Calculated properties

Formula & Symmetry & experiment & Method & Remark & B/G & Longitudinal speed of sound [km s⁻¹] & Transverse wave speed c$_T$ [km s⁻¹] & Debye sound velocity v$_D$ [km s⁻¹] & Debye temperature [K] & Minimal lattice thermal conductivity (k$_{min}$) [W/(m·K)] \\
\hline
VFe2Pt2 & C2/m & - & DFT-r2SCAN & metallic, and in good metals electrons carry most of the heat & 2.57 & 4.72 & 2.39 & 2.68 & 332 & 0.91 \\
MgGe$_2$Te$_3$ & Immm, orthorhombic & - & r2SCAN+rVV10 & - & 1.45 & 4.22 & 2.53 & 2.80 & 280 & 0.58 \\
Ti$_5$Sn$_2$C$_3$ & R$\bar{3}$m, rhombohedral & - & DFT-r2SCAN & metallic, and in good metals electrons carry most of the heat & 1.41 & 7.15 & 4.32 & 4.77 & 591 & 1.5 \\
La$_3$AsTe$_2$ & P$\bar{3}$m1, trigonal & - & r2SCAN+rVV10 & metallic, and in good metals electrons carry most of the heat & 1.91 & 4.11 & 2.28 & 2.54 & 238 & 0.48 \\
C$_{11}$H$_{11}$ClN$_2$Sn & P$\bar{1}$, triclinic & - & r2SCAN+rVV10 & - & 2.40 & 3.00 & 1.55 & 1.74 & 235 & 0.70 \\
L21 SmAg₂In & - & - & DFT-r2SCAN & metallic, and in good metals electrons carry most of the heat & 3.11 & 3.58 & 1.70 & 1.91 & 204 & 0.50 \\
silver tetrafluoroaurate & C2/c, monoclinic & - & r2SCAN+rVV10 & - & 3.50 & 2.80 & 1.27 & 1.44 & 179 & 0.52 \\
Zr$_6$Zn$_{23}$B & Fm$\bar{3}$m, cubic & - & DFT-r2SCAN & metallic, and in good metals electrons carry most of the heat & 1.81 & 5.16 & 2.91 & 3.24 & 390 & 1.0 \\
Zr$_2$Pt$_2$Ge & P4/mbm, tetragonal & - & DFT-r2SCAN & metallic, and in good metals electrons carry most of the heat & 3.93 & 4.37 & 1.90 & 2.15 & 241 & 0.64 \\
rock-salt SnS & Fm-3m & SnS (Pnma): longitudinal speed of sound 3715 m/s (ultrasonic pulse echo), transverse speed of sound 1701 m/s (ultrasonic pulse echo); SnS (orthorhombic layer, Pnma): Debye temperature 300 K (calorimetric, three-dimensional Debye fit over narrow temperature range) & DFT-r2SCAN & - & 1.75 & 4.49 & 2.56 & 2.84 & 291 & 0.63 \\
Y$_2$Rh$_3$CuGe$_4$ & P$\bar{4}$m2, tetragonal & - & DFT-r2SCAN & metallic, and in good metals electrons carry most of the heat & 4.55 & 4.74 & 1.95 & 2.21 & 254 & 0.71 \\
Sr$_2$Zn$_6$In & P$\bar{3}$m1, trigonal & - & DFT-r2SCAN & metallic, and in good metals electrons carry most of the heat & 3.34 & 3.44 & 1.59 & 1.79 & 193 & 0.48 \\